First-principles data

Task: estimate the r²SCAN result for LaCu₉Ga₂ [I4₁/amd].
Answer: unit-cell volume (Z = 4) 675.8 Å³

Task: estimate the PBEsol result for ilmenite-type LiNbO₃ [R-3].
Answer: volume of the conventional unit cell (hexagonal axes) 331.3 Å³ and number of atoms in the cell 30

Q: What does LDA give for YCoGa₅ [P4/mmm]?
A: The unit cell volume is 112.5 Å³, the number of formula units Z is 1 and the volume per atom is 16.08 Å³.

Task: estimate the r²SCAN result for NbRh2Al3 [P4/mmm].
Answer: unit cell volume 86.11 Å³ and number of formula units Z 1

Task: estimate the r²SCAN result for Sc₆P₅ [C2/m].
Answer: volume of the unit cell (Z = 2) 441.8 Å³

Q: What does PBE+D3(BJ) give for antifluorite Rb₂Se?
A: The cell volume (Z = 4) is 514.8 Å³.

Task: estimate the EAM (force field) result for Fe₂CoPt [Pmmm].
Answer: volume of the conventional unit cell (Z = 1) 47.75 Å³

Q: What does r2SCAN+D4 give for SbSBr [Pmmn]?
A: The volume of the conventional unit cell (6 atoms) is 173.5 Å³.

Q: What does r2SCAN+rVV10 give for Cs₃Na₃MgBr₈ [R-3m]?
A: The unit cell volume (hexagonal axes) is 1584 Å³, the number of formula units Z is 3 and the volume per atom is 35.20 Å³.

Q: What does PBEsol give for La₄Se₃SCl₄ [Pm]?
A: The unit-cell volume is 287.2 Å³ and the number of formula units Z is 1.

Task: estimate the rSCAN result for ordered Ge₀.₂₅Si₀.₇₅O₂ [Cmmm].
Answer: conventional cell volume (24 atoms) 195.8 Å³ and volume per atom 8.157 Å³

Q: What does HSE06 give for In2Al3GaAs4P2 [Cm]?
A: The unit-cell volume is 571.6 Å³, the number of atoms in the cell is 24 and the volume per atom is 23.82 Å³.